Simulation summary

## VZn3 in P4/mmm
r2SCAN results
electronic DOS at the Fermi energy: 0.40 per eV per atom

## Sc3IrZn8 in R3m
r2SCAN results
electronic DOS at the Fermi energy: 0.36 per eV per atom

## HfTi5Rh6 in Immm
r2SCAN results
electronic DOS at the Fermi energy: 0.78 per eV per atom

## MgPt7As2 in I4/mmm
r2SCAN results
electronic DOS at the Fermi energy: 0.39 per eV per atom

## Cr2Rh3Ir3 in Pm
r2SCAN results
electronic DOS at the Fermi energy: 0.90 per eV per atom

## Ba2Pt3NbO12 in C2
r2SCAN results
electronic DOS at the Fermi energy: 0.19 per eV per atom

## TmTe3 in Cmcm
r²SCAN+rVV10 results
electronic DOS at the Fermi energy: 0.20 per eV per atom

## SbP5 in P21/m
r2SCAN results
electronic DOS at the Fermi energy: 0.10 per eV per atom

## Sc8InAl2 in Immm
r2SCAN results
electronic DOS at the Fermi energy: 0.71 per eV per atom

## Zr8CN2 in C2/m
r2SCAN results
electronic DOS at the Fermi energy: 0.42 per eV per atom

## YSc2Zr2 in P4/mbm
r2SCAN results
electronic DOS at the Fermi energy: 0.88 per eV per atom

## Sr2FeO4 in I4/mmm
r²SCAN+U results
electronic DOS at the Fermi energy: 0.088 per eV per atom

## ScTiIn in Cmcm
r2SCAN results
electronic DOS at the Fermi energy: 0.53 per eV per atom

## YCuC in C2/m
r2SCAN results
electronic DOS at the Fermi energy: 0.40 per eV per atom

## ScO in P63/mmc
r2SCAN results
electronic DOS at the Fermi energy: 0.30 per eV per atom

## rock-salt ZnSe
r2SCAN results
electronic DOS at the Fermi energy: 0.23 per eV per atom

## In2Se in P63/mmc
r²SCAN+rVV10 results
electronic DOS at the Fermi energy: 0.28 per eV per atom

## Mo11Cr5 in Pm
r2SCAN results
electronic DOS at the Fermi energy: 0.35 per eV per atom

## Pt6Zn5Si in Immm
r2SCAN results
electronic DOS at the Fermi energy: 0.20 per eV per atom

## Ti6PtGa in Pm-3
r2SCAN results
electronic DOS at the Fermi energy: 1.07 per eV per atom

## RbK2SnSb3 in Cm
r²SCAN+rVV10 results
electronic DOS at the Fermi energy: 0.015 per eV per atom

## Ca3LaZn8 in R3m
r2SCAN results
electronic DOS at the Fermi energy: 0.49 per eV per atom

## Co5Ni2Rh in Pmmn
r2SCAN results
electronic DOS at the Fermi energy: 0.55 per eV per atom

## Ca4PdAgAu2 in R-3m
r2SCAN results
electronic DOS at the Fermi energy: 0.69 per eV per atom

## LiNiU2S5 in Cmc21
r2SCAN results
electronic DOS at the Fermi energy: 0.40 per eV per atom

## Sr3Pd8Ag in R3m
r2SCAN results
electronic DOS at the Fermi energy: 0.53 per eV per atom

## Cr3AlC in Pm-3m
r2SCAN results
electronic DOS at the Fermi energy: 0.39 per eV per atom

## ZrCoAs in Pnma
r2SCAN results
electronic DOS at the Fermi energy: 0.19 per eV per atom

## ZrCuGa in P63/mmc
r2SCAN results
electronic DOS at the Fermi energy: 0.21 per eV per atom

## YSc2Cu in Pnma
r2SCAN results
electronic DOS at the Fermi energy: 0.62 per eV per atom

## ordered PtGe0.5Si0.5 in Pmc21
r2SCAN results
electronic DOS at the Fermi energy: 0.22 per eV per atom

## Sc3Zn3Ga in Imm2
r2SCAN results
electronic DOS at the Fermi energy: 0.59 per eV per atom